Computed values

[r²SCAN+rVV10] Sb2S3 (space group P2_1/c, #14), 600 K: lattice thermal conductivity = 0.94 W/(m K), isotopically pure lattice thermal conductivity = 0.95 W/(m K), lattice thermal conductivity in 100 nm grains = 0.81 W/(m K), lattice thermal diffusivity = 0.60 mm²/s, isochoric heat capacity = 1.56 MJ/(m³ K), heat capacity weighted anharmonic linewidth percent of frequency = 4.2
[DFT-HSE06] AgNOF4 (space group P21/c): formation energy = -0.79 eV/atom
[r²SCAN+rVV10] Ba2LaMnSe5 (space group Cmc2_1, #36) (remark: may be too low, without LO-TO splitting): highest phonon frequency = 255 cm-1
[DFT-r2SCAN] Li14P2O3N6 (space group P-3), at 300 K: cubic forces at classical thermal displacements percent of harmonic = 16, four phonon percent of heat carrying phonons scattering = 5, tunnelling percent of conductivity = 12
[r²SCAN+rVV10] RbYBeTe3 (space group Cmcm, #63): band centre from the valence band top (filled shells, Te 5p) = -2.03 eV
[r²SCAN+rVV10] Rb2ZnSiTe4 (space group I-42m, #121): electron density of states mass = 0.37 m_e, effective density of conduction states at 300 K = 5.6e+18 per cm³, distance to the next conduction band = 2.10 eV, hole mass = 0.79 m_e, hole density of states mass = 2.7 m_e, effective density of valence states at 300 K = 1.1e+20 per cm³
[r²SCAN+U] BaMg30CrO32 (space group P4/mmm, #123): energy above hull = 102 meV/atom, density = 3.79 g/cm³
[r²SCAN+U] KLiWF6 (space group C2/c, #15): energy above hull = 19 meV/atom, density = 4.06 g/cm³
[WC] PtCoO2 delafossite, silver-for-platinum substitution (AgPt), substitution level 1/7 (remark: doubtful: it includes the strain energy of another functional's geometry): substitution energy = 0.80 eV
[r²SCAN with HSE06 band edges] inverse spinel Mg2SnO4 (space group Imma, #74), oxygen vacancy (VO), 8h site at (0, 0.02, 0.24), under the most favorable growth conditions for the defect (remark: further charges may be stable): formation energy with Fermi level in mid gap = 1.46 eV
[r²SCAN+rVV10] C7H3BaNO4 (space group C2/c, #15): energy above hull = 190 meV/atom, cohesive energy = 5.80 eV/atom, density = 2.78 g/cm³
[DFT-r2SCAN] RbCuU2V2O12 (space group P21/c): shear modulus = 17 GPa, Young's modulus = 45 GPa